First-principles data

1. Zn₄CdSc₅ (No. 123): DFT-r2SCAN interband ε2 (0.5 eV) 19, interband ε2 (0.75 eV) 6.0, interband ε2 (1 eV) 7.6, interband ε2 (1.25 eV) 19, interband ε2 (1.5 eV) 22, interband ε2 (2 eV) 16
2. LiSrScS3 (P21/m): DFT-r2SCAN calculated least direct gap 1.80 eV
3. MoCu₆O₈ (No. 200): DFT-r2SCAN (remark: the magnetic order is undecided) largest atomic moment 1.22 μB, magnetisation 0.00 T
4. NbTi₅Sb₂ (No. 115): DFT-r2SCAN states at Fermi level with spin-orbit coupling 0.63 per eV per atom
5. Ir₂MoMg (No. 123), Pd dopant on an Ir site, 1 out of 16: mBEEF density of states within about 0.4 eV of the Fermi level 0.531 states/eV per atom
6. Ba3Al10TiO20 (C2/m): DFT-r2SCAN bulk modulus 134 GPa
7. ZrSiO4 (I41/amd), O vacancy: PBE0 transition level above valence band (+2/0) 3.76 eV, transition level above valence band (0/-1) 6.28 eV, transition level above valence band (-1/-2) 6.36 eV
8. Hf₃Ca₂S₈ (No. 12): DFT-r2SCAN field gradient Vzz (Ca) -1.93 ×10²¹ V/m², field gradient's asymmetry (Ca) 0.51, quadrupole coupling size (Ca) 1.90 MHz, highest NQR line (Ca) 0.397 MHz
9. amorphous Al₅₀N₅₀, native N interstitial, site-averaged, electron reservoir at the VBM and atomic reservoir of N₂ molecules: DFT-HSE06 (remark: this method failed its lab check in oxides; a learned potential made the glass) formation energy (charge +1) 0.78 eV, formation energy (charge 0) 1.79 eV, formation energy (charge -1) 2.95 eV, formation energy (charge -2) 5.86 eV, formation energy (charge -3) 7.98 eV
10. Ba2CuO2I2 (I4/mmm): r2SCAN+rVV10 sizes of spin moments (with spin-orbit coupling, Cu) 0.48 μB
11. copper(II) hexafluorotitanate (CuTiF₆) (No. 2): r2SCAN shifted to the HSE06 gap onset of direct absorption at 1 per μm 4.59 eV, calculated onset above band gap 0.07 eV, onset of direct absorption at 10 per μm 6.20 eV, direct absorption at 589 nm 0.00 per μm, efficiency of an ideal solar cell 0.5 μm thick by direct absorption 0.0 %
12. CsMnS2 (C2/c): r2SCAN+rVV10 field gradient Vzz (Cs) 5.96 ×10²¹ V/m², field gradient's asymmetry (Cs) 0.48, quadrupole coupling size (Cs) 0.494 MHz, highest NQR line (Cs) 0.103 MHz, field gradient Vzz (Mn) 0.32 ×10²¹ V/m², field gradient's asymmetry (Mn) 0.38
13. Sn₂IrMg (No. 63): PET-OMat-S (machine-learned potential) shear modulus (Hill average) 35.38 GPa, Young's modulus (Hill average) 94.08 GPa, Poisson's ratio (Hill average) 0.330, longitudinal speed of sound in a polycrystal 3.928 km/s, transverse speed of sound in a polycrystal 1.981 km/s, elastic Debye temperature 240.1 K
14. NaCoPaO4 (Imma): DFT-HSE06 sizes of the largest moments within atomic spheres (Co) 2.64 μB
15. Ti4IrAg (P4/mmm): DFT-r2SCAN electrons per atom (filled shells, Ti 3d) 2.9, band centre from the Fermi level (filled shells, Ti 3d) -1.54 eV, electrons per atom (filled shells, Ir 5d) 8.0, band centre from the Fermi level (filled shells, Ir 5d) -3.78 eV, electrons per atom (filled shells, Ag 4d) 9.7, band centre from the Fermi level (filled shells, Ag 4d) -5.34 eV
16. SnFe₂Y₆ (No. 71): DFT-r2SCAN electrons per atom (filled shells, Y 4d) 2.1, band centre from the Fermi level (filled shells, Y 4d) -1.43 eV, electrons per atom (filled shells, Fe 3d) 6.8, band centre from the Fermi level (filled shells, Fe 3d) -2.23 eV, electrons per atom (filled shells, Sn 5s) 1.4, band centre from the Fermi level (filled shells, Sn 5s) -7.63 eV